First-principles data

r2SCAN+D3(BJ) predicts that Al2GaScO6 (R3m) has a unit-cell volume (hexagonal axes, 30 atoms) of 299.1 Å³. PET-OMat-S+D3(BJ) (machine-learned potential) predicts that GaScY2N4 (C2/m) has a unit-cell volume of 199.3 Å³ and a number of formula units Z of 2. MACE-MPA-0 (machine-learned potential) predicts that Ni2Mo (P6/mmm) has a unit-cell volume of 36.99 Å³ and a number of atoms in the cell of 3. MACE-MPA-0 (machine-learned potential) gives Nb5Ta2P7 (C2/m) a unit-cell volume (Z = 2) of 445.0 Å³. PBEsol predicts that Cr2LuLaCSi2 (Cmcm) has a unit-cell volume (28 atoms) of 458.0 Å³. OFR2 predicts that Ga2NiCo (P4/mmm) has a unit-cell volume (4 atoms) of 46.59 Å³. r2SCAN gives PdGdGe (Pmmn) a unit-cell volume of 476.2 Å³ and a number of formula units Z of 8. PBEsol predicts that Lu2YLa3Se3S3 (Cm) has a unit-cell volume (Z = 2) of 554.1 Å³. SCAN gives antifluorite disodium selenide a unit-cell volume (12 atoms) of 306.0 Å³. vdW-DF3-opt2 gives α-sodium aluminum hexafluoride a unit-cell volume of 235.0 Å³, a number of formula units Z of 2 and a volume per atom of 11.75 Å³. PET-OMat-S (machine-learned potential) gives Ag3Cr (Pm-3m) a unit-cell volume of 70.27 Å³ and a number of formula units Z of 1. RPBE predicts that HoRh2 (Fd-3m) has a unit-cell volume of 435.4 Å³ and a number of formula units Z of 8.